Calculated properties

Ca2PdSn3 in Cm by GGA-PBEsol → cell volume V (Z = 2) 296.6 Å³
AgBiSiSe4 in P1 by GGA-PBEsol → cell volume V (21 atoms) 558.9 Å³, volume per atom 26.62 Å³
GdAuSi in P-6m2 by r²SCAN → cell volume V (Z = 1) 63.78 Å³
Mg2Co3AlS8 in R-3m by r²SCAN → cell volume V (hexagonal axes, Z = 3) 720.3 Å³